Calculated properties

Crystal; Symmetry; Method; Result
Mn₃Sn₂Ge; P6/mmm; r²SCAN; unit cell volume (6 atoms) 108.1 Å³
SiTeS; P2₁/c; r2SCAN+rVV10; unit cell volume (Z = 4) 338.9 Å³
TiCu₄Be; Cmc2₁; r²SCAN; "unit cell volume 281.0 Å³; number of atoms in the cell 24; volume per atom 11.71 Å³"
CdI2-type GeI₂; -; LDA; unit cell volume (3 atoms) 99.07 Å³